Computed values

With r2SCAN+rVV10, we obtain for Ir<sub>5</sub>Y<sub>6</sub> (space group C2/m) a net magnetisation of 0.00 μB per formula unit.
With DFT (PBE), we obtain for PrMn3C2 (praseodymium manganese carbide) (space group P6/mmm) (remark: doubtful; another spin order may be lower) a net magnetic moment of 1.13 μB per formula unit.
Calculations on W<sub>3</sub>La<sub>2</sub>O<sub>12</sub> (space group C2/c) with r2SCAN meta-GGA yield a magnetic moment per formula unit of 0.00 μB.
Calculations on Cr<sub>2</sub>AlS<sub>4</sub> (space group Fd-3m) with r2SCAN meta-GGA (remark: the magnetic order is undecided) yield a total spin moment per formula unit of 6.82 μB.
With r2SCAN+D4, we obtain for GeP (space group I4mm) a total magnetic moment of 0.00 μB/formula unit.
With r2SCAN+U+rVV10, we obtain for MnTl<sub>2</sub>LiI<sub>6</sub> (space group P-1) a net magnetic moment of 4.0 μB/formula unit.
With HSE06 hybrid DFT, we obtain for TiGe2O6 (space group Pbcn) a magnetic moment of 0.00 μB/formula unit.
Calculations on L12 Fe3Ga (space group Pm-3m) with optB86b-vdW yield a total spin moment of 6.89 μB/formula unit.